1. Ga$_8$SbAs$_7$ (No. 216), O$_{As}$ center, 24g (0.0, 0.25, 0.25), in the defect's most favourable growth limit: r²SCAN with HSE06 band edges formation energy ΔE$_f$ with the Fermi level at the center of the bandgap 2.38 eV
2. ZnBeTe2 (Pmn21), Be on Zn's site, in the growth that favours it most: r²SCAN+rVV10 with HSE06 band edges formation energy ΔE$_f$ with the Fermi level at the center of the bandgap -0.03 eV
3. In$_6$MoO$_{12}$ (No. 148), F$_{O}$ center, Wyckoff site 18f, x = 0.02, y = 0.18, z = 0.88, optimal growth conditions for forming this defect: r²SCAN with HSE06 band edges (remark: further charges may be stable) formation energy ΔE$_f$ with the Fermi level at the center of the bandgap -1.35 eV
4. 2H-GaS, V$_{Ga}$ center, at the chemical potential limit most favorable to the defect: r²SCAN+rVV10 with HSE06 band edges formation energy ΔE$_f$ with the Fermi level at the center of the bandgap 2.09 eV
5. Pb$_2$ZrTiO$_6$ (No. 160), Bi$_{Pb}$ center, 3a position (0, 0, 0.5), optimal growth conditions for forming this defect: r²SCAN with HSE06 band edges (remark: further charges may be stable) formation energy ΔE$_f$ with the Fermi level at the center of the bandgap 0.09 eV
6. ilmenite-type CuVO$_3$ (No. 148), v$_{O}$ center, at the chemical potential limit most favorable to the defect: r²SCAN with HSE06 band edges (remark: further charges may be stable) formation energy ΔE$_f$ with the Fermi level at the center of the bandgap 1.61 eV
7. BaGaAlTe4 (P4/nbm), Al vacancy, in the growth that favours it most: r²SCAN+rVV10 with HSE06 band edges (remark: further charges may be stable) formation energy ΔE$_f$ with the Fermi level at the center of the bandgap 2.04 eV
8. Ruddlesden-Popper SrLa$_2$Al$_2$O$_7$ (No. 139), Mg$_{Al}$ center, at the chemical potential limit most favorable to the defect: r²SCAN with HSE06 band edges (remark: further charges may be stable) formation energy ΔE$_f$ with the Fermi level at the center of the bandgap -0.29 eV